Simulation summary

With r²SCAN, we obtain for GdCu2Ge2 (space group I4/mmm) a unit cell volume (10 atoms) of 168.8 Å³. With r²SCAN, we obtain for CeMnSe3 (space group P21/m) a unit cell volume (Z = 2) of 239.3 Å³ and a volume per atom of 23.93 Å³. Calculations on Ni5Cd (space group P4/mmm) with PET-OMat-S (machine-learned potential) yield a unit cell volume (Z = 1) of 73.46 Å³. With PET-OMAD-S (machine-learned potential), we obtain for rock-salt caesium bromide a unit cell volume (8 atoms) of 371.4 Å³. Calculations on bismuth orthotantalate (space group Cmc21) with SevenNet-l3i5+D3(BJ) (machine-learned potential) yield a unit cell volume (24 atoms) of 333.3 Å³ and a volume per atom of 13.89 Å³. With r²SCAN, we obtain for Sn7C (space group Amm2) a unit cell volume (16 atoms) of 479.3 Å³. Calculations on Bi2Sb2S3Te3 (space group Cm) with LDA yield a unit cell volume (20 atoms) of 557.4 Å³. Calculations on RbBaTaS4 (space group Pnma) with HSEsol yield a unit cell volume (Z = 4) of 807.8 Å³.